* cubic CdSe [F-43m]: PET-OMAD-S (machine-learned potential) mean linear thermal expansion coefficient at 300 K 2.905 10⁻⁶/K, mean Grüneisen parameter at 300 K 0.315, heat capacity at constant pressure at 300 K 48.20 J/(mol K), entropy at 298.15 K 86.76 J/(mol K) [measured: CdSe (P63mc): linear thermal expansion coefficient = 3.8 10⁻⁶/K (300 K); CdSe (hexagonal, P63mc): standard entropy = 83.3 J/(mol K) (298 K); CdSe (wurtzite, P63mc): heat capacity = 48.8 J/(mol K) (298 K)]
* zincblende BeTe: GGA-PBEsol mean linear thermal expansion coefficient at 300 K 7.357 10⁻⁶/K, mean Grüneisen parameter at 300 K 0.863, heat capacity at constant pressure at 300 K 41.30 J/(mol K), entropy at 298.15 K 52.70 J/(mol K) [measured: linear thermal expansion coefficient = 7.66 10⁻⁶/K (zinc blende, 300 K)]